First-principles data

r2SCAN run on Ba2RuO2Se2 (C2/m) finished: rms atomic displacement of barium per Cartesian direction at 298 K = 0.094 Å, rms atomic displacement of ruthenium per Cartesian direction at 298 K = 0.077 Å, rms atomic displacement of oxygen per Cartesian direction at 298 K = 0.095 Å, rms atomic displacement of selenium per Cartesian direction at 298 K = 0.090 Å
r2SCAN run on YCu₂InO₄ (P3̄m1) finished: rms atomic displacement of yttrium per Cartesian direction at 298 K = 0.089 Å, rms atomic displacement of copper per Cartesian direction at 298 K = 0.113 Å, rms atomic displacement of indium per Cartesian direction at 298 K = 0.077 Å, rms atomic displacement of oxygen per Cartesian direction at 298 K = 0.084 Å
r2SCAN run on ScInO₃ (P6₃/mmc) finished: rms atomic displacement of scandium per Cartesian direction at 298 K = 0.066 Å, rms atomic displacement of indium per Cartesian direction at 298 K = 0.069 Å, rms atomic displacement of oxygen per Cartesian direction at 298 K = 0.079 Å
r2SCAN run on dolomite-type MgSn(BO₃)₂ finished: rms atomic displacement of magnesium per Cartesian direction at 298 K = 0.071 Å, rms atomic displacement of tin per Cartesian direction at 298 K = 0.055 Å, rms atomic displacement of boron per Cartesian direction at 298 K = 0.065 Å, rms atomic displacement of oxygen per Cartesian direction at 298 K = 0.071 Å
r2SCAN run on Sc₂O₂(SeO₃) (P2₁/c) finished: rms atomic displacement of scandium per Cartesian direction at 298 K = 0.070 Å, rms atomic displacement of selenium per Cartesian direction at 298 K = 0.079 Å, rms atomic displacement of oxygen per Cartesian direction at 298 K = 0.094 Å
r2SCAN run on CaZrGeO₅ (P1̄) finished: rms atomic displacement of calcium per Cartesian direction at 298 K = 0.104 Å, rms atomic displacement of zirconium per Cartesian direction at 298 K = 0.067 Å, rms atomic displacement of germanium per Cartesian direction at 298 K = 0.067 Å, rms atomic displacement of oxygen per Cartesian direction at 298 K = 0.090 Å
r2SCAN run on RbH₂PO₂ (Pnma) finished: rms atomic displacement of rubidium per Cartesian direction at 298 K = 0.178 Å, rms atomic displacement of hydrogen per Cartesian direction at 298 K = 0.315 Å, rms atomic displacement of phosphorus per Cartesian direction at 298 K = 0.189 Å, rms atomic displacement of oxygen per Cartesian direction at 298 K = 0.209 Å
r2SCAN run on β-CdP2 (P43212) finished: rms atomic displacement of cadmium per Cartesian direction at 298 K = 0.110 Å, rms atomic displacement of phosphorus per Cartesian direction at 298 K = 0.093 Å